Computed values

Rb2ZrBr6 [Fm-3m] by r2SCAN+rVV10 -> volume 33 Å3/atom
w-BN, at 8 GPa by GW (G0W0@PBE) -> theoretical E_g 6.7 eV [measured: BN (hexagonal, P63/mmc) at ambient pressure: band gap 6.0 eV]